GeBiSbTe4 (C2/m) by r2SCAN => volume of the unit cell (28 atoms) 861.2 Å³
Sn4PSe3 (I4/mmm) by PET-MAD-S 1.6 (machine-learned potential) => volume of the conventional unit cell (Z = 2) 412.2 Å³
W3Nb (Pm-3m) by r2SCAN => conventional cell volume 67.32 Å³, number of atoms in the cell 4
TiV11B8C4 (Cmmm) by r2SCAN => conventional cell volume 443.0 Å³, number of atoms in the cell 48, volume per atom 9.230 Å³
In7Ge3 (P-3) by PBEsol => volume of the conventional unit cell 1990 Å³, number of atoms in the cell 80
Na4Cu3MnO10(O2) (Cm) by r2SCAN => cell volume (Z = 2) 592.0 Å³
Cd2Sn2Sb3As (C2) by HSE06+D3 => cell volume 504.2 Å³, number of formula units Z 2, volume per atom 31.51 Å³
KRhSe2 (R-3m) by HSE06 => cell volume (hexagonal axes) 273.0 Å³, number of formula units Z 3
KTlCdF4 (I4mm) by r2SCAN => conventional cell volume (14 atoms) 257.6 Å³
Hf2Ti3N5 (I4/mmm) by MACE-MPA-0 (machine-learned potential) => cell volume V (20 atoms) 211.4 Å³
In3Te (P4/mmm) by r²SCAN+SOC => volume of the unit cell 114.8 Å³, number of atoms in the cell 4
BiSbAlS4Br (Cm) by HSE06+D3(BJ) => unit-cell volume (16 atoms) 351.8 Å³
ZnAl2O4 spinel (Fd-3m) by r²SCAN, at 300 K with vibrations => unit cell volume (Z = 8) 533.1 Å³
CuS (R-3m) by r²SCAN+rVV10 => unit-cell volume (hexagonal axes) 602.6 Å³, number of formula units Z 18, volume per atom 16.74 Å³
Sr3Ga3Al8 (Immm) by r2SCAN => cell volume V (Z = 2) 612.1 Å³
Ge2Sb2Te5 (P3m1) by r²SCAN+rVV10 => unit cell volume 271.4 Å³, number of atoms in the cell 9